DFT results

At the r²SCAN level, LiMgPO4 (lithium magnesium phosphate) in No. 62 shows an elastic shear modulus of 65.9 GPa, an E-modulus of 161 GPa, a transverse contraction ratio of 0.22, a crystallographic density D_x of 3.01 g/cm³, an incompressibility K of 97.3 GPa and a universal elastic anisotropy index of 0.12.